At the LDA level, Pd8SbP2 (C2/m) (+1.5% biaxial (100) strain at constant perpendicular cell length) shows a calculated band gap Eg of 0.0 eV.

At the r²SCAN+rVV10 level, Nd(NO3)3·6H2O (P-1) (remark: 4f levels left out) shows a distance to the convex hull of 0.0 meV per atom and a mass per unit volume of 2.45 g/cm³. Experiment gives it a density of 2.26 g/cm³.

According to r²SCAN with HSE06 band edges, a Co dopant on a Ga site in chalcopyrite AgGaS2 (under the most favorable growth conditions for the defect) has a midgap formation energy of 0.43 eV.

At the r²SCAN+D3(BJ)-ATM level, CsKSb2SSe3 (P1) (-2.25% biaxial strain in the (001) plane) shows an average ε∞ of 5.294 and a polarization-averaged long-wavelength refractive index of 2.301.

According to PBEsol, Mo3Rh2Cu3 (P-4m2) has a volume of 13 Å³/atom.

At the rVV10 level, SnBr2 (C2/m) (at 8 GPa) shows a lowest zone-center optical phonon frequency (negative if imaginary) of 41.88 cm^-1.

According to r²SCAN+rVV10, hexagonal Co(10-10) on top of tetragonal PrOI(001) has a closest atomic contact across the interface of 2.68 Å and an interface dipole potential step ΔV of 1.33 eV.

At the r2SCAN level, LaScIr2Ga2 (P-3m1) shows a Re(ε) at 633 nm of -1.7 and an optical dielectric constant (imaginary part, 633 nm) of 22.

According to r²SCAN+U+rVV10, C5H6N2NiO6 (P-1) has a dNN(O–H) of 0.97 Å, a dNN(N–H) of 1.02 Å, a dNN(C–H) of 1.08 Å, a dNN(C–O) of 1.25 Å, a shortest N–N distance of 1.32 Å and a dNN(C–N) of 1.34 Å.

At the r²SCAN+rVV10 shifted to the HSE06 gap level, C7H10N2O6 (P21) shows a refractive index nb at 589 nm of 1.52, a refractive index n at 589 nm for polarisation normal to (100) of 1.68 and a n (E ∥ c, λ = 589 nm) of 1.73.

At the r2SCAN level, TaVB3 (Cmcm) shows a plasma energy of 4.82 eV, a root mean square (RMS) electron velocity on the Fermi surface of 4.73 ×10⁵ m/s, a bulk resistivity × electron mean free path of 10.9 ×10⁻¹⁶ Ω m², a ħω_p,min of 4.29 eV, a largest principal plasma frequency of 5.26 eV and a product of resistivity and electron mean free path along the most favourable axis of 9.13 ×10⁻¹⁶ Ω m².

According to r²SCAN+rVV10, Ag(001) on top of anti-rutile-structured Ti2N(110) has an ideal work of separation (W_sep) of 2.54 J m-2, a work of adhesion (lesser of the work of separation and twice the metal surface energy) of 2.54 J m-2, a θc of 17 ° and a separation between the metal and substrate slabs of 1.70 Å.